Formula & Space group & Case & Functional & Remark & r²SCAN barrier height ΔE‡ for dissociating adsorbed CH$_4$ [eV] & Dissociative adsorption barrier of gas-phase CH$_4$ (r2SCAN) [eV] & r2SCAN transition-state energy for CH$_4$ dissociation [eV] \\
\hline
Sr2PdIn3 & Cm & (20-1) surface & DFT-r2SCAN & on the first side of (20−1), C next to Sr, H to Pd and Sr & 1.25 & 1.091 & 1.09 \\